DFT results

formula, symmetry, theory, net magnetic moment [μB/formula unit]
monazite-type LaAsO4, P21/c, HSE, 0.00
InLiO2, "R-3m, no. 166", HSE, 0.00
Co2HfSi2, "I4/mmm, no. 139", r²SCAN, 0.00
Y2VO5, P212121, r2SCAN+U, 1.00